Task: estimate the r2SCAN result for tetragonal Ga₂Cu₂Ca (I4/mmm).
Answer: volume of the unit cell 174.7 Å³ and number of formula units Z 2